Simulation summary

film of P-3m1 SnS<sub>2</sub>(0001) on P-3m1 SrZn<sub>2</sub>P<sub>2</sub>(0001)
functional: r2SCAN+rVV10
work of separation: 0.329 J/m²
shortest distance across the interface: 2.99 angstrom
interface dipole potential: 0.236 eV